At the GGA-PBEsol level, BeZn2CdTe4 in P-42m shows a lowest zone-centre optic mode frequency (negative when imaginary) of 45.40 cm⁻¹, an average high-frequency dielectric constant of 8.629 and a zero-frequency electronic refractive index (directional average) of 2.938.
At the PET-OMAD-S+D3(BJ) (machine-learned potential) level, ordered CdS0.6Te0.4 in I-4m2 (-2.25% axial strain in the [001] direction) shows a lowest zone-centre optic mode frequency (negative when imaginary) of 26.57 cm⁻¹.
At the GGA-PBEsol level, Ca2MgPd2 in Immm shows a lowest zone-centre optic mode frequency (negative when imaginary) of 95.52 cm⁻¹.
According to r2SCAN meta-GGA, BaAl2Se2Te2 in Cccm (+2% uniaxial strain along [100], other dimensions held) has a lowest zone-centre optic mode frequency (negative when imaginary) of 28.37 cm⁻¹, an average high-frequency dielectric constant of 5.236 and a zero-frequency electronic refractive index (directional average) of 2.288.
According to PET-OMat-S (machine-learned potential), PbSnSSe in R3m (under biaxial strain of +0.8% in the (0001) plane) has a lowest zone-centre optic mode frequency (negative when imaginary) of -30.90 cm⁻¹.
According to GGA-PBEsol, Rb2SiP2 in Ibam (in the K2SiP2 lattice) has a lowest zone-centre optic mode frequency (negative when imaginary) of 60.71 cm⁻¹, an average high-frequency dielectric constant of 5.841 and a zero-frequency electronic refractive index (directional average) of 2.417.
At the MACE-MPA-0 (machine-learned potential) level, HfZrCo2Zn in Imm2 (+1.5% uniaxial strain along [010]) shows a lowest zone-centre optic mode frequency (negative when imaginary) of 104.7 cm⁻¹.
According to GGA-PBEsol, calcium ferrite-type strontium indium oxide (+1.2% axial strain in the [001] direction) has a lowest zone-centre optic mode frequency (negative when imaginary) of 68.28 cm⁻¹, an average high-frequency dielectric constant of 4.692 and a zero-frequency electronic refractive index (directional average) of 2.166.
At the PET-OMAD-S (machine-learned potential) level, ordered Mg0.25Cd0.25Zn0.5S in I-42m shows a lowest zone-centre optic mode frequency (negative when imaginary) of 72.94 cm⁻¹.
According to PET-OMat-S (machine-learned potential), W2MoGeC4 in P3m1 (under biaxial strain of -1% in the (11-20) plane) has a lowest zone-centre optic mode frequency (negative when imaginary) of 38.10 cm⁻¹.
According to HSE06 hybrid DFT, CaNi2GaSi in I4mm has a lowest zone-centre optic mode frequency (negative when imaginary) of 99.92 cm⁻¹.
According to PET-OMat-S+D3(BJ) (machine-learned potential), InSiTe2S in C2 has a lowest zone-centre optic mode frequency (negative when imaginary) of 31.46 cm⁻¹.
According to DFT-LDA, K2Mg2Si2O7 in P-31m (external pressure of 4.5 GPa) has a lowest zone-centre optic mode frequency (negative when imaginary) of 149.7 cm⁻¹.
At the GGA-PBEsol level, MnNi5 in Cmmm shows a lowest zone-centre optic mode frequency (negative when imaginary) of 192.4 cm⁻¹.
At the HSE06 hybrid DFT level, MgTiAuZn in F-43m (in the MgZrAuZn lattice) shows a lowest zone-centre optic mode frequency (negative when imaginary) of 75.25 cm⁻¹.
At the MEAM (force field) level, L10 iron platinum (+3% axial strain along [100] at fixed cross-section) shows a lowest zone-centre optic mode frequency (negative when imaginary) of 165.4 cm⁻¹.